Calculated properties

YPd$_{8}$In$_{2}$ (C2/m, #12) / r2SCAN meta-GGA / energy above hull 70 meV/atom / cohesive energy 4.38 eV/atom / states at Fermi level 0.43 per eV per atom / unenhanced Sommerfeld coefficient 11.0 mJ/(mol K²) / density 10.58 g/cm³
Ni$_{15}$RhAl$_{4}$ (P4/mmm, #123) / r2SCAN meta-GGA / energy above hull 42 meV/atom / cohesive energy 4.81 eV/atom / states at Fermi level 0.72 per eV per atom / unenhanced Sommerfeld coefficient 34.0 mJ/(mol K²) / density 8.18 g/cm³
Ca$_{2}$Mn$_{2}$O$_{5}$ (Ima2, #46) / r2SCAN+U / energy above hull 73 meV/atom / states at Fermi level 0.23 per eV per atom / unenhanced Sommerfeld coefficient 4.77 mJ/(mol K²) / density 4.08 g/cm³
Ba$_{6}$Ga$_{2}$Sb (Immm, #71) / r2SCAN meta-GGA / energy above hull 60 meV/atom / cohesive energy 2.81 eV/atom / states at Fermi level 0.42 per eV per atom / unenhanced Sommerfeld coefficient 8.91 mJ/(mol K²) / density 4.61 g/cm³